Calculated properties

1. orthorhombic PdK2Se2 (Immm): PBEsol unit cell volume (Z = 2) 264.2 Å³
2. Lu9ZnGa2 (Cmmm): HSE06 unit cell volume (24 atoms) 629.5 Å³